PBEsol gives InSr2Te4Y [P2/m] a minimum optical phonon frequency ω_min at the Γ point (imaginary modes negative) of 41.04 cm-1. r2SCAN gives CP2Zr6 [C2/m] a C_abs/V of a small sphere in water (400–700 nm) of 14 μm²/μm³ and a C_abs/V of a small sphere in water (700–1350 nm) of 5.5 μm²/μm³. r²SCAN+rVV10 predicts that a hexagonal La(0001)/HfSiO4(100) junction, lattice match 2 has a shortest interatomic distance across the interface of 2.52 angstrom and an interface dipole potential of -0.170 eV. PBEsol predicts that AlAs7Ga5In [R3m] has a minimum optical phonon frequency ω_min at the Γ point (imaginary modes negative) of 31.29 cm-1, a mean κ_lat (T = 300 K) of 17.63 W m-1 K-1, a κph(300 K) perpendicular to the c axis of 20.27 W m-1 K-1, a κph ∥ c at 300 K of 12.34 W m-1 K-1 and an orientation-averaged phonon thermal conductivity at 300 K for isotopically pure material of 17.81 W m-1 K-1. r2SCAN predicts that Sr3Al2As4 [C2/c] has a slope of the CB edge energy vs. temperature at T = 300 K in a fixed cell of -0.21 meV/K, a ZPR_c at fixed lattice constants of -43 meV and an electron–phonon renormalisation of the conduction band minimum at 300 K with fixed lattice parameters of -86 meV. r²SCAN + spin-orbit coupling predicts that CrPdRb2S4 [Fddd] has a valence-band spin splitting Δv of 0.00 meV, a k-linear spin-splitting coefficient of the valence band of 0.00 eV Å, a spin-splitting energy ΔE (CB) of 0.00 meV and a linear spin-splitting coefficient of the conduction band of 0.00 eV Å. PBEsol predicts that LaIrZn [P-6m2] (+2.4% uniaxial strain along [1-100]) has a DOS within ~0.2 eV of EF of 0.485 states/eV per atom, a mean Fermi velocity ⟨vF⟩ of 4.103 10⁵ m/s and a longitudinal stress in uniaxial tension (+) or compression (−) of -0.352 GPa. r²SCAN+rVV10 predicts that Ba2InTeS5 [Cmc21] (remark: has imaginary modes) has a most imaginary phonon frequency of -100 cm-1 and a high-frequency edge of the phonon DOS of 340 cm-1.